Calculated properties

[r2SCAN] Fe2Co2Al7 (space group C2/m, no. 12): unit cell volume (22 atoms) = 291.1 Å³, volume per atom = 13.23 Å³
[r2SCAN] InGa2P3 (space group P63mc, no. 186): volume of the unit cell = 264.3 Å³, number of atoms in the cell = 12
[r2SCAN] ScInF6 (space group R-3, no. 148): unit cell volume (hexagonal axes) = 366.5 Å³, number of atoms in the cell = 24
[PET-OMat-S (machine-learned potential)] CuF2 (space group P42/mnm): unit-cell volume (Z = 2) = 69.45 Å³